| compound | space group | theory | harmonic heat capacity at 298 K by PBEsol [J/(mol K)] |
|---|---|---|---|
| HgTl<sub>3</sub>Bi | I4mm | PBEsol, harmonic, at constant volume | 124.0 |